Task: estimate the r2SCAN result for Ba3ScTe2O9 (P-3m1).
Answer: energy above hull 116 meV/atom, cohesive energy 5.10 eV/atom, states at Fermi level 0.12 per eV per atom, unenhanced Sommerfeld coefficient 4.2 mJ/(mol K²), density 6.34 g/cm³ and formation energy with spin-orbit coupling -2.412 eV/atom